First-principles data

We ran HSEsol on triclinic Zn30OTe23S6 in P1 and found that its volume is 25.3 Å³/atom. We ran r²SCAN+rVV10 on amorphous Zr36Hf26Al23Y15 oxide (remark: a learned potential made the glass; this method failed its lab check; its conductivities tend to be low) and found that its k_AF (T = 300 K) is 0.895 W/(m·K) and its heat diffusivity at 300 K is 0.366 mm²/s. We ran HSE on tetragonal Sb2O(SO4)2 in P41212 (remark: without LO-TO splitting) and found that its highest optical phonon frequency at Γ is 1245 cm^-1. We ran r²SCAN+U on monoclinic SrCuRuO6 in C2 and found that its magnetic moment per atom is 0.11 μ_B/atom. When triclinic ordered Ge0.1875Si0.8125 in P1 is calculated with r²SCAN (remark: signs depend on the cell's orientation), the piezoelectric strain coefficient d11 is 0.0 pC/N, the piezoelectric strain coefficient d12 is 0.0 pC/N, the piezoelectric strain coefficient d13 is 0.0 pC/N, the piezoelectric strain coefficient d14 is 0.0 pC/N, the piezoelectric strain coefficient d15 is 0.0 pC/N and the piezoelectric strain coefficient d16 is 0.0 pC/N. We ran optPBE-vdW on tetragonal Ir5Ni in P4/mmm and found that its DOS near E_F (about ±0.4 eV) is 1.190 states/eV per atom. When K3NaSiCN4 in Cm is calculated with GGA-PBEsol, the volume is 18.5 Å³/atom. When orthorhombic Ti4Ni2As3 in Amm2 is calculated with r²SCAN, the interband contribution to ε_2 at 0.5 eV is 66, the interband contribution to ε_2 at 0.75 eV is 40, the interband contribution to ε_2 at 1 eV is 40, the interband contribution to ε_2 at 1.25 eV is 36, the interband contribution to ε_2 at 1.5 eV is 26 and the interband contribution to ε_2 at 2 eV is 18. We ran r²SCAN on tetragonal Bi2CoFeO6 in P4mm and found that its calculated density is 7.96 g/cc, its decomposition energy (negative if stable) is 34 meV per atom and its cohesive energy is 4.46 eV atom⁻¹. When trigonal Ga5Al3P5As3 in P3m1 is calculated with r²SCAN (remark: without LO-TO splitting), the highest optical phonon frequency at Γ is 456 cm^-1. We ran r²SCAN on CoNi4Be in P4/mmm and found that its shear modulus μ is 105 GPa and its Young's modulus is 270 GPa. When monoclinic Li3La2NpS6 in C2/m is calculated with r²SCAN, the volume is 22.8 Å³/atom. When a vacant Ba site in cubic NaBa4Sb3O12 in Im-3m is calculated with r²SCAN with HSE06 band edges, the ZPL energy for electron capture by the -1 charge state is 2.61 eV, the lattice reorganization energy λ (e⁻ capture, initial q = -1) is 1.03 eV, the mean energy of the phonons coupled to electron capture by a center of charge -1 is 56 meV, the lower-bound Huang-Rhys factor for capture of an electron by the defect with charge -1 is 18.4, the classical NMP barrier (e⁻ capture, initial charge state -1) is 0.61 eV and the peak emission energy E_em for electron capture at charge -1 (if radiative) is 1.58 eV. We ran r²SCAN+U on delafossite AgFeO2 in R-3m and found that its phonon contribution to the Helmholtz free energy (T = 50 K) is 57 meV per atom, its phonon contribution to the Helmholtz free energy (T = 100 K) is 54 meV per atom, its phonon contribution to the Helmholtz free energy (T = 200 K) is 42 meV per atom, its phonon contribution to the Helmholtz free energy (T = 298 K) is 23 meV per atom, its phonon contribution to the Helmholtz free energy (T = 600 K) is -76 meV per atom and its phonon contribution to the Helmholtz free energy (T = 1000 K) is -264 meV per atom. We ran r²SCAN on monoclinic Zr2Ni in C2/m and found that its mean Bader charge on zirconium atoms is 0.81 e and its mean Bader charge on nickel atoms is -1.63 e. When Hg2Cd2S2TeSe in P4/mmm is calculated with GGA-PBEsol, the volume is 22.6 Å³/atom. We ran r²SCAN on hexagonal NbS (niobium(II) sulfide) in P-6m2 (+2% biaxial strain in the (10-10) plane, other dimensions held) and found that its DOS near E_F (about ±0.2 eV) is 0.644 states/eV per atom, its Fermi velocity averaged over the Fermi surface is 5.541 10⁵ m/s, its strain energy per atom is 17.40 meV per atom and its ⟨σ_∥⟩ (tension positive) is 8.420 GPa. When tetragonal YFe2Ge2 in I4/mmm is calculated with HSE (remark: doubtful: the run may have ended in a false, metastable or unconverged electronic or spin state), the DOS near E_F (about ±0.2 eV) is 0.251 states/eV per atom, the DOS spin polarization near E_F is -0.21 % and the maximum local spin moment is 1.400 μB. When orthorhombic K2Te3 (dipotassium tritelluride) in Pnma is calculated with r²SCAN+rVV10, the ⟨V_Bader⟩(K) is 22.6 Å³ and the ⟨V_Bader⟩(Te) is 46.2 Å³. When monoclinic SbTeSe4 in P2/m is calculated with GGA-PBEsol, the theoretical bandgap is 0.00 eV. When hexagonal YGaO3 in P63cm is calculated with r²SCAN, the volume is 12.3 Å³/atom. We ran r²SCAN on CaHgSn in P63mc and found that its free-carrier plasma frequency is 1.6 eV, its root mean square electron velocity on the Fermi surface is 0.44 ×10⁶ m/s, its Fermi-level density of states g(E_F) summed over spin is 0.13 per eV per atom, its λ is 0.18, its transport EPC parameter is 0.20 and its phonon energy at which the cumulative transport electron-phonon coupling reaches half its total is 8.1 meV. When tetragonal Sr2TiRh4As3 in P-4m2 is calculated with r²SCAN, the ΔE_f is -0.88 eV atom⁻¹. We ran r²SCAN on perovskite NaOsO3 and found that its abs(m_spin) on Os (SOC) is 0.98 μB.